Mo0.75W0.25Se2 on PtSeS was studied in r2SCAN+rVV10 with HSE06 band edges (remark: this method failed a lab check: barrier for holes), where its VBM of PtSeS relative to Mo₀.₇₅W₀.₂₅Se₂ equals -1.09 eV.

PtTeS on MoS2 was studied in r2SCAN+rVV10 with HSE06 band edges (remark: this method failed a lab check: barrier for holes), where its VBM of MoS₂ relative to PtTeS equals 0.224 eV.

Within r2SCAN+rVV10 with HSE06 band edges, a vertical PtSSe/Mo₀.₇₅W₀.₂₅Te₂ heterostructure of monolayers (remark: this method failed a lab check: barrier for holes) is found to have a VBM of Mo₀.₇₅W₀.₂₅Te₂ relative to PtSSe of 0.986 eV.

PdS2 on SnS2 was studied in r2SCAN+rVV10 with HSE06 band edges (remark: this method failed a lab check: barrier for holes), where its VBM of SnS₂ relative to PdS₂ equals -1.13 eV.

a vertical PtSSe/PtSe₂ heterostructure of monolayers was studied in r2SCAN+rVV10 with HSE06 band edges (remark: this method failed a lab check: barrier for holes), where its VBM of PtSe₂ relative to PtSSe equals 0.163 eV.

a vertical MoS₂/MoSTe heterostructure of monolayers was studied in r2SCAN+rVV10 with HSE06 band edges (remark: this method failed a lab check: barrier for holes), where its VBM of MoSTe relative to MoS₂ equals 1.39 eV.

Within r2SCAN+rVV10 with HSE06 band edges, HfS3 on BiITe (remark: this method failed a lab check: barrier for holes) is found to have a VBM of BiITe relative to HfS₃ of 0.760 eV.

Within r2SCAN+rVV10 with HSE06 band edges, CF on CdI2 (remark: this method failed a lab check: barrier for holes) is found to have a VBM of CdI₂ relative to CF of 2.37 eV.